DFT results

At the rev-vdW-DF2 level, Sb₄Se₂S₃ (space group C2/c) shows a volume of the unit cell (36 atoms) of 1066 Å³ and a volume per atom of 29.61 Å³.

At the DFT-PBEsol level, CuGeAs₂ (space group I-42d) shows a volume of the unit cell (16 atoms) of 336.6 Å³.

At the DFT-HSE06 level, NaScO2 (space group I-42d) shows a volume of the unit cell (Z = 4) of 244.0 Å³.

According to DFT-HSE06, Cs3TcO4 (space group I-42m) has a volume of the unit cell (Z = 2) of 396.5 Å³.

According to DFT-PBEsol, Fe₄Co (space group C2/m) (remark: doubtful) has a volume of the unit cell of 98.40 Å³ and a number of atoms in the cell of 10.

According to r2SCAN+rVV10, Sr5In2As6 (space group Pbam) has a volume of the unit cell (Z = 2) of 735.0 Å³ and a volume per atom of 28.27 Å³.

According to DFT-PBEsol, MgCd₄Se₃Te₂ (space group R3m) has a volume of the unit cell (hexagonal axes) of 907.2 Å³ and a number of atoms in the cell of 30.

According to PET-OMAD-S (machine-learned potential), Pt6Si2Ge (space group P-6) has a volume of the unit cell (Z = 1) of 131.4 Å³ and a volume per atom of 14.60 Å³.

At the PET-OMat-S (machine-learned potential) level, Ta₂CuAl (space group P4/mmm) shows a volume of the unit cell of 63.54 Å³ and a number of formula units Z of 1.

At the DFT-PBEsol level, Ba₂ScNbO₆ (space group Amm2) shows a volume of the unit cell (Z = 2) of 278.0 Å³.

According to DFT-HSE06, Nb2CoSi2 (space group Immm) has a volume of the unit cell of 138.5 Å³ and a number of formula units Z of 2.

At the mBEEF level, Mo2P3 (space group P-6m2) shows a volume of the unit cell (5 atoms) of 76.48 Å³.

At the DFT-r2SCAN level, pyrite-type rhodium diselenide shows a volume of the unit cell of 221.6 Å³ and a number of formula units Z of 4.

According to DFT-r2SCAN, TiW₃CN₃ (space group Pmm2) has a volume of the unit cell of 80.54 Å³, a number of formula units Z of 1 and a volume per atom of 10.07 Å³.

At the MACE-MPA-0+D3(BJ) (machine-learned potential) level, BaCaTi₂O₆ (space group I-42m) shows a volume of the unit cell of 243.0 Å³, a number of formula units Z of 2 and a volume per atom of 12.15 Å³.

According to DFT-PBEsol, Co₄HfZrSiGe₃ (space group Amm2) has a volume of the unit cell of 278.3 Å³ and a number of atoms in the cell of 20.